Computed values

1. Y5Cu2Te2 in Cmce: r2SCAN+rVV10, from the optical spectrum plasma frequency ωp of the free electrons 1.46 eV